Computed values

HSE06 run on InBP₂ [P3m1], Ga replacing In (site 1 of 2), 1 in 8 finished: substitution energy = -1.2 eV
WC run on Nb₅Si₃ (pentaniobium trisilicide) [Fmmm], As replacing Si (9-fold site), 1 in 12 (remark: doubtful: it includes the strain energy of another functional's geometry) finished: substitution energy = 0.7 eV
LDA run on D019 MoCo3 [P63/mmc], Hf substituting for Mo, 1 in 6 (remark: doubtful: it includes the strain energy of another functional's geometry) finished: substitution energy = -1.0 eV
HSE06 run on BaI₂O₆ [C2/c], S replacing O (site 3 of 3), 1 in 24 finished: substitution energy = 2.5 eV
PBEsol run on Au7Zn [Fm-3m], Hg substituting for Zn, 1 in 4 finished: substitution energy = 0.5 eV
r²SCAN run on CsCl-type PdAl, Zr replacing Pd, 1 in 16 (remark: doubtful) finished: substitution energy = 2.2 eV
HSE06 run on Sc₂IrPd₃Si₄ (scandium iridium palladium silicide) [C222], In replacing Pd (4-fold site), 1 in 9 (remark: doubtful) finished: substitution energy = 2.8 eV
MACE-MPA-0 (machine-learned potential) run on intermetallic Nb₅Mo [P4/mmm], Mn replacing Nb (site 1 of 3), 1 in 20 finished: substitution energy = -0.3 eV